Calculated properties

We ran r2SCAN+rVV10 on AlN(0001)A (P63mc) deposited on SrMg2N2(0001) (P-3m1) and found that its work of separation (WoS) is 2.44 J m⁻², its shortest interfacial contact distance is 1.93 Å and its interface dipole potential is 0.185 eV.